{"compound": "Ce2Ni2Sn", "space_group": "Immm", "method": "PET-OMat-S (machine-learned potential)", "cell volume [Å³]": 205.6, "number of formula units Z": 2, "volume per atom [Å³]": 20.56}
{"compound": "BaPd3Ga2", "space_group": "P6/mmm", "method": "r2SCAN meta-GGA", "cell volume (6 atoms) [Å³]": 115.6, "volume per atom [Å³]": 19.27}